DFT results

Crystal, Symmetry, Theory, Result
Ba3Cd2P4, C2/m, r2SCAN+rVV10, conventional cell volume 493.0 Å³; number of atoms in the cell 18
InAlSb2, P3m1, PBEsol, cell volume V 127.4 Å³; number of formula units Z 1
Re₄Si₇, "Cm, no. 8", PBE+D3, cell volume (44 atoms) 594.9 Å³
ScV₃O₆, "R3, no. 146", HSE06, "cell volume (hexagonal axes, Z = 3) 314.0 Å³; volume per atom 10.47 Å³"
fcc Cu, -, PBEsol, unit cell volume 45.37 Å³; number of atoms in the cell 4
Ta₂Mo₃N₅, "P6̄m2, no. 187", PET-OMat-S (machine-learned potential), cell volume V (Z = 1) 104.9 Å³
PtNiSi₂, "Pmc2₁, no. 26", PBE, unit cell volume 110.1 Å³; number of atoms in the cell 8
EuMn₂B₆, "Immm, no. 71", r²SCAN, unit cell volume (18 atoms) 168.5 Å³; volume per atom 9.360 Å³
Cs2HfO3, Cmce, r²SCAN, cell volume 1183 Å³; number of formula units Z 8
Ba₂Ag₃Zn₄Ga, "P4̄m2, no. 115", r²SCAN, volume of the unit cell 230.1 Å³; number of formula units Z 1; volume per atom 23.01 Å³
Ga6SbIO14F2, C2/m, optB86b-vdW, unit-cell volume 515.5 Å³; number of atoms in the cell 48
Pb₂HfSe₄, "I4/mmm, no. 139", r²SCAN, cell volume (14 atoms) 406.0 Å³
Pt3Fe, P4/mmm, LDA, unit-cell volume (Z = 1) 56.17 Å³
CN, P-6m2, PBEsol, unit cell volume (Z = 1) 11.65 Å³
LiFe₂SbO₆, "Pmn2₁, no. 31", r2SCAN+U, volume of the conventional unit cell (Z = 2) 214.4 Å³
ZnIn₂Ga₂O₇, "P6̄m2, no. 187", r²SCAN, unit cell volume 278.2 Å³; number of formula units Z 2
Ti₄GaC₃Bi, "R3m, no. 160", r²SCAN, "unit cell volume (hexagonal axes, 27 atoms) 371.5 Å³"
Ba₂LaSbO₆, "Fm3̄m, no. 225", r²SCAN, unit-cell volume 651.2 Å³; number of formula units Z 4
Re3H, P-31m, r²SCAN, unit-cell volume 91.68 Å³; number of formula units Z 2
TaWO4, I41md, PBEsol, volume of the conventional unit cell (Z = 4) 273.7 Å³; volume per atom 11.40 Å³
YAu4CuGa2, P4/mmm, PBEsol, volume of the conventional unit cell 138.5 Å³; number of atoms in the cell 8
In2AlP2As, P3m1, PBEsol, cell volume V (Z = 1) 147.1 Å³; volume per atom 24.52 Å³
A15 Nb₃Te, -, r²SCAN, conventional cell volume (8 atoms) 146.3 Å³
β-Ca₂SiO₄, "P2₁/c, no. 14", LDA, volume of the conventional unit cell (28 atoms) 326.8 Å³